Computed values

## NaBa₄Be₂Ti₂B₆O₁₈Cl₃ in P4₂nm, #102
DFT (PBEsol) results
net spin moment: 0.00 μB/atom

## Ag₃SiTe₄ in I4̄2m, #121
r2SCAN+rVV10 results
worst-axis resistivity scaling figure of merit ρ0 × λ: 32.2 ×10⁻¹⁶ Ω m²